DFT results

Task: estimate the DFT-PBEsol result for fluorite-type platinum dialuminide (Fm-3m) (+0.8% biaxial strain in the (110) plane).
Answer: resistivity ρ at 300 K 6.9 μΩ·cm